Computed values

According to r2SCAN, the (100) facet of Y4ScRh5 (P4/mmm, no. 123) (top layer Rh (out of 5 Rh), then Y4Sc) has a vacuum work function of 3.48 eV.
At the LDA level, the (100) surface of AuSnSb2 (Cmmm) (5.9 Å film) shows a vacuum work function of 3.75 eV.
At the rVV10 level, a two-dimensional crystal of TiHfTaSe6 (Cm, no. 8) (2 monolayers) shows a vacuum work function of 5.16 eV.
At the r2SCAN level, the (101) facet of DyZn12 (I4/mmm, no. 139) (top layer a half-occupied layer of Zn, then DyZn4) shows a vacuum work function of 4.06 eV.
At the PBEsol level, the (010) surface of Pd5Al6 (C2/m) (12.6 Å film) shows a vacuum work function of 4.73 eV.
At the r2SCAN level, the (131) facet of WMo (Cmmm, no. 65) shows a vacuum work function of 4.22 eV.
According to r2SCAN, the (100) facet of AgGeSiP3 (Cm, no. 8) (top layer Ge, then P) has a vacuum work function of 5.43 eV.
At the r2SCAN level, the (100) facet of Y2Au6Cd (Immm, no. 71) shows a vacuum work function of 4.09 eV.
According to LDA, the (110) facet of Pt3Ni2Au (P4/mmm, no. 123) (d_slab = 5.8 Å) has a vacuum work function of 5.66 eV.
According to r2SCAN, the (001) facet of Y3Au4Ga7 (C2/m, no. 12) has a vacuum work function of 4.24 eV.
According to r2SCAN, the (100) facet of BaPtCd2 (Cmcm, no. 63) (top layer BaPtCd2, then BaPtCd2) has a vacuum work function of 2.97 eV.
According to r2SCAN, the (001) surface of LaAuZn3 (Cmcm) (ending in 2 Zn over LaAuZn) has a vacuum work function of 4.01 eV.
At the r2SCAN level, the (100) facet of Ti4WIr3 (I4/mmm, no. 139) shows a vacuum work function of 4.64 eV.
According to r2SCAN, the (100) surface of TiNbSi4 (C2/m) (6.8 Å film) has a vacuum work function of 4.34 eV.
According to r2SCAN, the (31-1) surface of Ti2W2C3 (C2/m) has a vacuum work function of 3.93 eV.
At the r2SCAN level, the (10-11) facet of Ca2BeSi3 (P6/mmm, no. 191) shows a vacuum work function of 2.98 eV.
According to r2SCAN, the (001) surface of Cr3GeN (P-421m) (ending in Ge over 2 Cr) has a vacuum work function of 4.03 eV.
According to r2SCAN, the (110) surface of ScFe4Al8 (I4/mmm) (ending in half a plane of Fe over 2 Al) has a vacuum work function of 4.24 eV.
According to HSE06, the (11-20) surface of LuCuSi (P63/mmc) (6.1 Å film) has a vacuum work function of 4.39 eV.
At the r2SCAN level, the (301) facet of ScNi4As2 (P4_2/mnm, no. 136) (non-spin-polarized) shows a vacuum work function of 4.32 eV.
According to r2SCAN, the (11-20) facet of Rh4Co (R-3m, no. 166) (d_slab = 4.0 Å) has a vacuum work function of 4.51 eV.
According to r2SCAN, the (001) facet of GdCuAs2 (P4/nmm, no. 129) (top layer Gd, then As) has a vacuum work function of 2.98 eV.
According to r2SCAN, the (01-12) surface of Cu2Cr3GeS8 (R-3m) (ending in Cr2S4 over Cu) has a vacuum work function of 5.79 eV.
According to WC, the (111) facet of Ti3Ga (Pm-3m, no. 221) (d_slab = 13.7 Å) has a vacuum work function of 3.99 eV.